Compound, Symmetry, Method, Result
YGa, Cmcm, "MACE-MPA-0 (a learned potential that was trained on PBE), at its own relaxed structure and not DFT's", unit-cell volume (8 atoms) 192.7 Å³; volume per atom 24.09 Å³
AcPt2Sn2, I4/mmm, DFT (r2SCAN), cell volume (10 atoms) 236.0 Å³